r2SCAN with spin-orbit coupling gives NaPb2SbS4 [C2] a r2SCAN Rashba coefficient α<sub>R</sub> at the valence band maximum of 2.01 eV Å and a r2SCAN VBM valley splitting of 0.000 meV.